GaTa4Te6Se2 [Imm2, no. 44] | r2SCAN+rVV10 | electron effective mass for density of states calculations: 1.0 m₀ | effective DOS N_c (T = 300 K): 2.5e+19 per cm³ | ΔE to next CB (same spin): 0.26 eV | energy offset to the CBM of the other spin channel: 0.02 eV | hole eff. mass: 2.9 m₀ | DOS effective mass m*_DOS (holes): 2.9 m₀
BaLaGaO4 [P212121, no. 19] | DFT-r2SCAN | electron effective mass for density of states calculations: 0.97 m₀ | effective DOS N_c (T = 300 K): 2.4e+19 per cm³ | ΔE to next CB: 0.01 eV | hole eff. mass: 3.4 m₀ | DOS effective mass m*_DOS (holes): 5.0 m₀ | effective density of states in the valence band at 300 K: 2.8e+20 per cm³
PbU2S5 [P21/c, no. 14] | DFT-r2SCAN | electron effective mass for density of states calculations: 11 m₀ | effective DOS N_c (T = 300 K): 8.6e+20 per cm³ | ΔE to next CB (same spin): 0.00 eV | energy offset to the CBM of the other spin channel: 0.82 eV | hole eff. mass: 4.5 m₀ | DOS effective mass m*_DOS (holes): 6.3 m₀
Cs2AgGaCl6 [Fm-3m, no. 225] | r2SCAN+rVV10 | electron effective mass for density of states calculations: 0.29 m₀ | effective DOS N_c (T = 300 K): 4e+18 per cm³ | ΔE to next CB: 4.39 eV | hole eff. mass: 0.88 m₀ | DOS effective mass m*_DOS (holes): 5.4 m₀ | effective density of states in the valence band at 300 K: 3.2e+20 per cm³
CuInS2 [Pna21] | DFT-r2SCAN | electron effective mass for density of states calculations: 0.095 m₀ | effective DOS N_c (T = 300 K): 7.3e+17 per cm³ | ΔE to next CB: 0.96 eV | hole eff. mass: 1.4 m₀ | DOS effective mass m*_DOS (holes): 2.0 m₀ | effective density of states in the valence band at 300 K: 6.9e+19 per cm³; vs observed: CuInS2 (roquesite, I-42d): hole mass 1.3 m_e (Hall effect)
Y2H4Se [R-3m, no. 166] | DFT-r2SCAN | electron effective mass for density of states calculations: 1.9 m₀ | effective DOS N_c (T = 300 K): 6.8e+19 per cm³ | ΔE to next CB: 0.96 eV | hole eff. mass: 0.17 m₀ | DOS effective mass m*_DOS (holes): 0.27 m₀ | effective density of states in the valence band at 300 K: 3.4e+18 per cm³
Rb2Y2US6 [C2/m, no. 12] | r2SCAN+rVV10 | electron effective mass for density of states calculations: 15 m₀ | effective DOS N_c (T = 300 K): 1.4e+21 per cm³ | ΔE to next CB (same spin): 0.19 eV | DOS effective mass m*_DOS (holes): 20 m₀ | effective density of states in the valence band at 300 K: 2.3e+21 per cm³ | energy offset ΔE to the next same-spin valence band: 0.01 eV
C12H19NOZn [P-1, no. 2] | r2SCAN+rVV10 | electron effective mass for density of states calculations: 8.2 m₀ | effective DOS N_c (T = 300 K): 5.9e+20 per cm³ | ΔE to next CB: 0.13 eV | hole eff. mass: 5.3 m₀ | DOS effective mass m*_DOS (holes): 5.0 m₀ | effective density of states in the valence band at 300 K: 2.8e+20 per cm³